DFT results

SevenNet-l3i5 (machine-learned potential) run on trigonal Rb2ZnCoCl6 (P-3m1) finished: cell volume V (Z = 1) = 265.9 Å³